Simulation summary

LaRh2Si2 (I4/mmm) | r²SCAN | transition temperature T_c calculated with μ* set to 0.10: 1.2 K | transition temperature T_c calculated with μ* set to 0.16: 0.22 K